Cs$_2$Cu$_4$O$_3$ (C2/m)
functional: r2SCAN+rVV10
unit cell volume: 789.8 Å³
number of formula units Z: 4
volume per atom: 21.94 Å³

MnNiFe$_6$Co$_6$ (Amm2)
functional: MACE-MPA-0 (machine-learned potential)
unit cell volume: 325.5 Å³
number of atoms in the cell: 28

CoF2 (C2/m)
functional: r2SCAN+U
unit cell volume: 197.5 Å³
number of formula units Z: 6

CaTeO$_4$ (I4$_1$/a)
functional: DFT-r2SCAN
cell volume V: 316.9 Å³
number of atoms in the cell: 24

TaN (P-62m)
functional: DFT-PBEsol
unit cell volume: 67.27 Å³
number of atoms in the cell: 6

MgAl$_2$GeN$_4$ (Pmn2$_1$)
functional: DFT-HSE06
unit cell volume (16 atoms): 176.2 Å³

CrPt2 (I4/mmm)
functional: DFT-r2SCAN
unit cell volume (Z = 2): 87.24 Å³

AcTaO$_4$ (Pnma)
functional: DFT-HSE06
unit cell volume: 349.9 Å³
number of formula units Z: 4

W$_2$Re (Cmmm)
functional: DFT-HSE06
unit cell volume (Z = 4): 184.8 Å³

CoNi2Pt (Cm)
functional: DFT-r2SCAN
volume of the conventional unit cell (8 atoms): 96.08 Å³

PrNi$_3$ (R$\bar{3}$m)
functional: DFT-r2SCAN
volume of the unit cell (hexagonal axes): 536.8 Å³
number of atoms in the cell: 36
volume per atom: 14.91 Å³

CsSn$_4$Bi$_3$ (P4/mmm)
functional: DFT-HSE06
unit-cell volume (Z = 1): 299.8 Å³

Cd$_3$HgTe$_4$ (Pmm2)
functional: DFT-PBEsol
unit-cell volume: 274.5 Å³
number of formula units Z: 1

BeCu$_2$Br$_4$ (I$\bar{4}$2m)
functional: DFT (LDA)
volume of the unit cell (14 atoms): 306.1 Å³
volume per atom: 21.86 Å³

AgGaClBr3 (P1)
functional: DFT-r2SCAN
volume of the unit cell: 193.0 Å³
number of atoms in the cell: 6
volume per atom: 32.16 Å³

Hf$_2$GaN (P6$_3$/mmc)
functional: DFT-PBEsol
unit cell volume: 121.0 Å³
number of formula units Z: 2
volume per atom: 15.13 Å³

Nb$_6$As$_5$P (P$\bar{6}$2m)
functional: WC
cell volume V: 203.5 Å³
number of formula units Z: 1

La4Au3Ag (Pmm2)
functional: DFT-HSE06
unit cell volume: 225.4 Å³
number of atoms in the cell: 8

TiOF$_2$ (R$\bar{3}$)
functional: DFT-r2SCAN
unit-cell volume (hexagonal axes): 1259 Å³
number of atoms in the cell: 72

NaCl-type CdS
functional: DFT-r2SCAN
cell volume V: 162.2 Å³
number of atoms in the cell: 8

PbCd$_3$S$_4$ (R3m)
functional: DFT (LDA)
volume of the unit cell (hexagonal axes): 631.3 Å³
number of atoms in the cell: 24

SrMoO$_3$ (P4/mmm)
functional: r2SCAN+U
unit cell volume (Z = 1): 64.45 Å³
volume per atom: 12.89 Å³

Ti2Cr2N3 (I4/mmm)
functional: MACE-MPA-0 (machine-learned potential)
unit cell volume: 135.9 Å³
number of formula units Z: 2
volume per atom: 9.706 Å³

NaCuO2 (C2/m)
functional: DFT-PBE
unit cell volume: 97.64 Å³
number of formula units Z: 2
volume per atom: 12.20 Å³

Y$_3$O$_4$ (P2$_1$/c)
functional: r2SCAN+rVV10
cell volume: 905.0 Å³
number of atoms in the cell: 56

TiO$_2$ (Pbcn)
functional: DFT-r2SCAN
volume of the unit cell: 622.2 Å³
number of formula units Z: 20

Cd$_2$ZnTe$_3$ (R3m)
functional: rev-vdW-DF2
unit-cell volume (hexagonal axes): 595.8 Å³
number of atoms in the cell: 18

SrAuCuSi$_2$ (I$\bar{4}$m2)
functional: HSE12s+SOC
conventional cell volume: 186.5 Å³
number of formula units Z: 2

CaBi$_2$TiO$_6$ (P$\bar{6}$m2)
functional: DFT-r2SCAN
unit cell volume (10 atoms): 150.7 Å³
volume per atom: 15.07 Å³

ZrTaV4 (Pmma)
functional: DFT-PBEsol
conventional cell volume: 183.1 Å³
number of atoms in the cell: 12

Mg$_4$Ga$_2$N (I4$_1$/amd)
functional: DFT-r2SCAN
unit cell volume (Z = 4): 449.1 Å³

VSe (Cmcm)
functional: SevenNet-0 (machine-learned potential)
remark: doubtful: it relaxed to a cell whose proportions differ from the given one's by over 8%
cell volume (8 atoms): 141.2 Å³